DFT results

| Compound | Symmetry | Theory | Unit cell volume (hexagonal axes) [Å³] | Number of formula units Z |
|---|---|---|---|---|
| CuPt-ordered InGaSb2 | R3m | PBE | 399.2 | 3 |